{"compound": "Sr3Hf2TiO9", "space_group": "P-3m1", "method": "DFT (r2SCAN)", "elastic constant C11 [GPa]": 305, "elastic constant C12 [GPa]": 115, "elastic constant C13 [GPa]": 116, "elastic constant C33 [GPa]": 305, "elastic constant C44 [GPa]": 114, "elastic constant C14 [GPa]": -10.6}
{"compound": "YMn₃(BO₃)₄", "space_group": "R3", "method": "r2SCAN+U", "c_V(298 K) [kJ/(kg K)]": 0.644}
{"compound": "Wadsley–Roth Nb₉O₂₁(PO₄)", "space_group": "I4̄", "system": "O vacancy, site 8g at 0.18 0.78 0.02", "method": "hybrid DFT (HSE06)", "remark": "further charges may be stable; By its imaginary polar vibration the perfect crystal would distort at 0 K, and these numbers are for the undistorted form", "(2+/+) double donor level above the valence band [eV]": 3.69, "(2+/+) double donor level below the conduction band [eV]": 0.00, "(+/0) donor level above the valence band [eV]": 3.69, "(+/0) donor level below the conduction band [eV]": 0.00}
{"compound": "Zr₆PtBi", "space_group": "Pm3̄", "method": "DFT (r2SCAN)", "Zr 4d projected DOS at the Fermi level (states/eV per Zr atom)": 0.60, "Pt 5d projected DOS at the Fermi level (states/eV per Pt atom)": 0.11, "Bi 6s projected DOS at the Fermi level (states/eV per Bi atom)": 0.022, "Bi 6p projected DOS at the Fermi level (states/eV per Bi atom)": 0.12}
{"compound": "ZnAm₆Si₂S₁₄", "space_group": "P3", "method": "DFT (r2SCAN)", "ρλ product along the least favorable axis [×10⁻¹⁶ Ω m²]": 548, "current spin polarisation P [%]": 100}
{"compound": "Sc₄C₃", "space_group": "I4̄3d", "system": "Sc-site Hf", "method": "hybrid DFT (HSE06)", "remark": "further charges may be stable", "(+/0) donor level above the valence band [eV]": 1.01, "(+/0) donor level below the conduction band [eV]": 0.00}
{"compound": "Cs₃Eu(AsO₄)₂", "space_group": "P2₁/m", "method": "DFT (r2SCAN)", "μ_0M_s [T]": 0.26}
{"compound": "Zr₂Cu₂Sn", "space_group": "P4/mbm", "method": "DFT (r2SCAN)", "magnitude of C_Q(Cu) [MHz]": 23.1, "frequency of the uppermost Cu NQR line [MHz]": 13.1, "V_zz at the Sn nucleus [×10²¹ V/m²]": 1.95, "asymmetry parameter η of the Sn EFG tensor": 0.00}
{"compound": "C₁₄H₁₃BrF₄N₂O", "space_group": "P1̄", "method": "hybrid DFT (HSE06)", "calculated E_g [eV]": 4.08}
{"compound": "ordered Mg₀.₅Zn₀.₅RuSi", "space_group": "P4̄m2", "method": "DFT (r2SCAN)", "heat of formation [eV/atom]": -0.34}
{"compound": "CoGe₂", "space_group": "Cmce", "system": "+3% biaxial strain in the (100) plane", "method": "DFT (PBEsol)", "lowest zone-center optical phonon frequency (negative if imaginary) [cm⁻¹]": 104.8}
{"compound": "CuAu₂F₁₂", "space_group": "C2/c", "method": "r2SCAN+U", "avg. Bader vol. (Cu) [Å³]": 8.8, "avg. Bader vol. (Au) [Å³]": 11.3, "avg. Bader vol. (F) [Å³]": 13.5}
{"compound": "Heusler Pd₂TiIn", "method": "DFT (r2SCAN)", "V/N [Å³ per atom]": 16.4}
{"compound": "ordered MnI₁.₅Br₀.₅", "space_group": "P3m1", "method": "hybrid DFT (HSE06)", "calculated minimum direct band gap [eV]": 3.51, "calculated E_g (with SOC) [eV]": 2.80}
{"compound": "BaYCu10", "space_group": "Pmmm", "method": "DFT (r2SCAN)", "free-carrier plasma frequency [eV]": 4.66, "root-mean-square Fermi velocity [×10⁵ m/s]": 5.32, "λ × ρ_0 [×10⁻¹⁶ Ω m²]": 13.4, "minimum unscreened plasma frequency [eV]": 3.59, "maximum plasma frequency [eV]": 6.15, "product of bulk resistivity and mean free path (ρ_0λ) along the optimal axis [×10⁻¹⁶ Ω m²]": 8.58}
{"compound": "BaIrIn₄", "space_group": "Pmma", "method": "HSE06 + spin-orbit coupling", "conductivity-to-relaxation-time ratio (undoped, a direction, 300 K) [×10¹⁸ per Ω m s]": 160, "conductivity-to-relaxation-time ratio (undoped, a direction, 600 K) [×10¹⁸ per Ω m s]": 160, "conductivity-to-relaxation-time ratio (undoped, a direction, 900 K) [×10¹⁸ per Ω m s]": 160, "ratio of b-axis electrical conductivity to relaxation time at room temperature without doping [×10¹⁸ per Ω m s]": 330, "ratio of b-axis electrical conductivity to relaxation time at 600 K without doping [×10¹⁸ per Ω m s]": 330, "ratio of b-axis electrical conductivity to relaxation time at 900 K without doping [×10¹⁸ per Ω m s]": 330}